Computed values

[r2SCAN+rVV10] Sc2PuI6 [C2/m]: energy of formation = -1.33 eV/atom
[r2SCAN + SOC] BaAl2As2 [P21/c] (remark: The undoped crystal's own electrons and holes change the coefficient by 10 μV/K or more up to 10¹⁸ per cm³ at 900 K, and the second set's often at heavier doping and lower temperature too. Those values hang on the gap, and on giving electrons and holes the same relaxation time. r2SCAN usually makes a gap too narrow. HSE06 gives these bands a gap of 1.51 eV): undoped conductivity over relaxation time (600 K) = 3.7e-05 ×10¹⁸ per Ω m s, undoped conductivity over relaxation time (900 K) = 0.0041 ×10¹⁸ per Ω m s